First-principles data

## MnSc2S4 (space group C2/m)
r2SCAN and HSE06 results
strongest infrared line: 262 cm-1
strongest infrared line's intensity: 1225 km/mol
total infrared intensity: 4704 km/mol
highest polar longitudinal frequency: 415 cm-1

## barium chromium oxide BaCr₂O₄ (space group Pmmn)
r2SCAN+U and HSE06 results
strongest infrared line: 459 cm-1
strongest infrared line's intensity: 1501 km/mol
total infrared intensity: 4792 km/mol
highest polar longitudinal frequency: 678 cm-1

## bismuth metaphosphate (space group C222₁)
r2SCAN results
strongest infrared line: 1250 cm-1
strongest infrared line's intensity: 2279 km/mol
total infrared intensity: 12239 km/mol
highest polar longitudinal frequency: 1352 cm-1

## Fe2OF3 (space group Amm2)
r2SCAN+U and HSE06 results
strongest infrared line: 491 cm-1
strongest infrared line's intensity: 879 km/mol
total infrared intensity: 2919 km/mol
highest polar longitudinal frequency: 708 cm-1

## barium aluminum phosphide Ba₃Al₂P₄ (space group Pnma)
r2SCAN+rVV10 and r2SCAN results
strongest infrared line: 360 cm-1
strongest infrared line's intensity: 808 km/mol
total infrared intensity: 5318 km/mol
highest polar longitudinal frequency: 439 cm-1

## BaAgAsS3 (space group C2/m)
r2SCAN+rVV10 and r2SCAN results
strongest infrared line: 397 cm-1
strongest infrared line's intensity: 402 km/mol
total infrared intensity: 1731 km/mol
highest polar longitudinal frequency: 426 cm-1

## PdN₂F₃ (space group C2/m)
r2SCAN+rVV10 and HSE06 results
strongest infrared line: 523 cm-1
strongest infrared line's intensity: 569 km/mol
total infrared intensity: 1009 km/mol
highest polar longitudinal frequency: 2406 cm-1

## Zn2Ti3O8 (space group C2/m)
r2SCAN results
strongest infrared line: 204 cm-1
strongest infrared line's intensity: 4789 km/mol
total infrared intensity: 17163 km/mol
highest polar longitudinal frequency: 751 cm-1

## stillwellite-type barium borophosphate
r2SCAN results
strongest infrared line: 933 cm-1
strongest infrared line's intensity: 1793 km/mol
total infrared intensity: 6312 km/mol
highest polar longitudinal frequency: 1249 cm-1

## orthorhombic GeS (space group Pnma)
r2SCAN+rVV10 and r2SCAN results
strongest infrared line: 222 cm-1
strongest infrared line's intensity: 382 km/mol
total infrared intensity: 1027 km/mol
highest polar longitudinal frequency: 336 cm-1

## K₃SiTe₃ (space group C2/m)
r2SCAN+rVV10 and r2SCAN results
strongest infrared line: 351 cm-1
strongest infrared line's intensity: 180 km/mol
total infrared intensity: 857 km/mol
highest polar longitudinal frequency: 363 cm-1

## SrAl₂As₂O₇ (space group R32)
r2SCAN results
strongest infrared line: 709 cm-1
strongest infrared line's intensity: 2970 km/mol
total infrared intensity: 7127 km/mol
highest polar longitudinal frequency: 1087 cm-1

## copper nickel oxide Cu₂NiO₄ (space group C2/c)
r2SCAN+U and HSE06 results
strongest infrared line: 674 cm-1
strongest infrared line's intensity: 522 km/mol
total infrared intensity: 2314 km/mol
highest polar longitudinal frequency: 711 cm-1

## strontium bismuth vanadium oxide SrBi₆V₄O₂₀ (space group P1̄)
r2SCAN results
strongest infrared line: 770 cm-1
strongest infrared line's intensity: 5302 km/mol
total infrared intensity: 35555 km/mol
highest polar longitudinal frequency: 918 cm-1

## Fe₂AsP₃ (space group Pm)
r2SCAN results
strongest infrared line: 314 cm-1
strongest infrared line's intensity: 2316 km/mol
total infrared intensity: 6402 km/mol
highest polar longitudinal frequency: 501 cm-1

## Mg6NiFeO8 (space group Pmmm)
r2SCAN+U and HSE06 results
strongest infrared line: 374 cm-1
strongest infrared line's intensity: 2061 km/mol
total infrared intensity: 9537 km/mol
highest polar longitudinal frequency: 693 cm-1

## Li2Ca2Si5O13 (space group P-1)
r2SCAN results
strongest infrared line: 982 cm-1
strongest infrared line's intensity: 1890 km/mol
total infrared intensity: 15262 km/mol
highest polar longitudinal frequency: 1234 cm-1

## keatite (silica) (space group P4₃2₁2)
r2SCAN results
strongest infrared line: 1102 cm-1
strongest infrared line's intensity: 744 km/mol
total infrared intensity: 2533 km/mol
highest polar longitudinal frequency: 1285 cm-1

## Sr2FeNbO6 (space group I4/m)
r2SCAN+U and HSE06 results
strongest infrared line: 207 cm-1
strongest infrared line's intensity: 4486 km/mol
total infrared intensity: 14619 km/mol
highest polar longitudinal frequency: 761 cm-1

## strontium lanthanum niobium oxide Sr₃LaNb₃O₁₂ (space group R3)
r2SCAN results
strongest infrared line: 214 cm-1
strongest infrared line's intensity: 3216 km/mol
total infrared intensity: 23441 km/mol
highest polar longitudinal frequency: 841 cm-1

## orthorhombic perovskite strontium plumbate
r2SCAN results
strongest infrared line: 318 cm-1
strongest infrared line's intensity: 539 km/mol
total infrared intensity: 3898 km/mol
highest polar longitudinal frequency: 594 cm-1

## calcium chromium ruthenium oxide Ca₂CrRuO₆ (space group P2₁/c)
r2SCAN+U and HSE06 results
strongest infrared line: 569 cm-1
strongest infrared line's intensity: 2243 km/mol
total infrared intensity: 14713 km/mol
highest polar longitudinal frequency: 772 cm-1

## hilgardite-1A (Ca₂B₅O₉Cl·H₂O) (space group P1)
r2SCAN results
strongest infrared line: 941 cm-1
strongest infrared line's intensity: 2038 km/mol
total infrared intensity: 16679 km/mol
highest polar longitudinal frequency: 3652 cm-1